Computed values

| Compound | Space group | System | Functional | Distance from nitrogen to the furthest atom in its first coordination sphere [Å] | (001) out-of-plane strain [%] |
|---|---|---|---|---|---|
| PNO | Cc | -1.5% biaxial strain in the (001) plane | r2SCAN | 1.555 | 0.923 |